Computed values

crystal	space group	case	method	result
WNbZrN₅	Pnma	-	DFT-r2SCAN	calculated band gap 1.33 eV
NpSc₂K₂S₆	C2/m	-	DFT-HSE06	calculated band gap 2.92 eV
V₄Ti₃Nb₂	P3̄m1	-	DFT-r2SCAN	density of states within about 0.2 eV of the Fermi level 1.197 states/eV per atom
MgBa₂F₆	I4/mmm	(103) surface	DFT-r2SCAN	surface energy 0.52 J/m2